DFT results

YScNiSi$_2$ (C2/m, no. 12) / r2SCAN meta-GGA / largest site-resolved magnetic moment: 0.23 Bohr magnetons / magnetization: 0.08 T / absolute DOS spin polarization at E$_F$: 39 % / min(E$_{non}$-FM) − E$_{FM}$: 5 meV per magnetic atom